Computed values

orthorhombic Na2AgAuTe2 in Pmmn was studied in PBEsol, where its energy relative to the P-6m2 ordering equals 3.840 meV per atom.
Within r2SCAN, hexagonal Hf3Cu4Sn2 in P-62m is found to have a Hf 5d partial density of states at the Fermi level per eV per Hf atom of 0.71, a Cu 3d partial density of states at the Fermi level per eV per Cu atom of 0.098, a Sn 5s partial density of states at the Fermi level per eV per Sn atom of 0.010 and a Sn 5p partial density of states at the Fermi level per eV per Sn atom of 0.11.